Computed values

## Zr7P4 [C2/m]
r²SCAN results
hull distance: 0.0 meV/atom
cohesive energy per atom: 6.14 eV per atom
total density of states (TDOS) at E_F: 0.53 per eV per atom
unrenormalised electronic heat capacity coefficient: 13.8 mJ/(mol K²)
theoretical density: 6.16 g/cm³